LuInP2O8 (I-4m2); vdW-DF; unit-cell volume (Z = 2) 288.2 Å³